Simulation summary

formula	symmetry	method	result
Nb4InAlC2	P-6m2	r²SCAN	Al quadrupolar coupling constant C_Q (absolute value) 15.0 MHz; maximum aluminum nuclear quadrupole resonance (NQR) frequency 4.50 MHz; EFG V_zz (C) 0.11 ×10²¹ V/m²; quadrupole asymmetry parameter for carbon 0.00
CaLuAuTe₃	P2₁/m	r2SCAN+rVV10	Lu quadrupolar coupling constant C_Q (absolute value) 344 MHz; maximum lutetium nuclear quadrupole resonance (NQR) frequency 66.8 MHz
Mo2CrSi6	C222	r²SCAN	Cr quadrupolar coupling constant C_Q (absolute value) 4.46 MHz; maximum chromium nuclear quadrupole resonance (NQR) frequency 2.25 MHz
Pd₄BiAs	P2₁/m	r²SCAN	As quadrupolar coupling constant C_Q (absolute value) 68.6 MHz; maximum arsenic nuclear quadrupole resonance (NQR) frequency 38.4 MHz
ScCuIn₅	P4/mmm	r²SCAN	Cu quadrupolar coupling constant C_Q (absolute value) 2.91 MHz; maximum copper nuclear quadrupole resonance (NQR) frequency 1.46 MHz
C₄H₄N₂O₁₀V₄Zn	Cmcm	r2SCAN+rVV10	V quadrupolar coupling constant C_Q (absolute value) 8.03 MHz; maximum vanadium nuclear quadrupole resonance (NQR) frequency 1.69 MHz
AsI₃	R3̄	r2SCAN+rVV10	I quadrupolar coupling constant C_Q (absolute value) 1016 MHz; maximum iodine nuclear quadrupole resonance (NQR) frequency 287 MHz
Hf2GaAl6	C2/m	r²SCAN	Ga quadrupolar coupling constant C_Q (absolute value) 48.3 MHz; maximum gallium nuclear quadrupole resonance (NQR) frequency 24.2 MHz
La₅Co₂Cu	I4/mcm	r²SCAN	Cu quadrupolar coupling constant C_Q (absolute value) 7.13 MHz; maximum copper nuclear quadrupole resonance (NQR) frequency 3.66 MHz
CaZrI₆	C2/c	r2SCAN+rVV10	Zr quadrupolar coupling constant C_Q (absolute value) 3.89 MHz; maximum zirconium nuclear quadrupole resonance (NQR) frequency 1.11 MHz
CaInSe₂	P4/mmm	r2SCAN+rVV10	In quadrupolar coupling constant C_Q (absolute value) 21.4 MHz; maximum indium nuclear quadrupole resonance (NQR) frequency 3.56 MHz
C₈H₉F₈N₄NiSb	P4/nmm	r2SCAN+rVV10	N quadrupolar coupling constant C_Q (absolute value) 3.60 MHz; maximum nitrogen nuclear quadrupole resonance (NQR) frequency 3.10 MHz
NiGeS	Pca21	r²SCAN	Ge quadrupolar coupling constant C_Q (absolute value) 41.4 MHz; maximum germanium nuclear quadrupole resonance (NQR) frequency 6.90 MHz; EFG V_zz (S) 2.00 ×10²¹ V/m²; quadrupole asymmetry parameter for sulfur 0.36; S quadrupolar coupling constant C_Q (absolute value) 3.36 MHz; maximum sulfur nuclear quadrupole resonance (NQR) frequency 1.72 MHz
CuMnI₄	I4̄	r2SCAN+U+rVV10	Mn quadrupolar coupling constant C_Q (absolute value) 6.12 MHz; maximum manganese nuclear quadrupole resonance (NQR) frequency 1.84 MHz; EFG V_zz (I) -24.0 ×10²¹ V/m²; quadrupole asymmetry parameter for iodine 0.93; I quadrupolar coupling constant C_Q (absolute value) 400 MHz; maximum iodine nuclear quadrupole resonance (NQR) frequency 107 MHz
NaAlSe₂	I4/mcm	r²SCAN	Al quadrupolar coupling constant C_Q (absolute value) 3.09 MHz; maximum aluminum nuclear quadrupole resonance (NQR) frequency 0.926 MHz; EFG V_zz (Se) -12.0 ×10²¹ V/m²; quadrupole asymmetry parameter for selenium 0.81
RbMnZrF₇	Cmcm	r2SCAN+U	Mn quadrupolar coupling constant C_Q (absolute value) 13.4 MHz; maximum manganese nuclear quadrupole resonance (NQR) frequency 3.98 MHz; EFG V_zz (Zr) 3.34 ×10²¹ V/m²; quadrupole asymmetry parameter for zirconium 0.05; Zr quadrupolar coupling constant C_Q (absolute value) 14.2 MHz; maximum zirconium nuclear quadrupole resonance (NQR) frequency 4.26 MHz